Calculations on B0.4C0.26N0.29H0.05 glass (density 2.965 g/cm³) with r2SCAN+rVV10 (remark: a learned potential made the glass; the glass is under strong stress; this method failed its lab check; its conductivities tend to be low) yield a κAF at 100 K of 0.455 W/m·K, a κAF at 150 K of 0.867 W/m·K, a κAF at 200 K of 1.28 W/m·K, a κAF at 250 K of 1.66 W/m·K, a κAF at 400 K of 2.45 W/m·K and a κAF at 500 K of 2.75 W/m·K.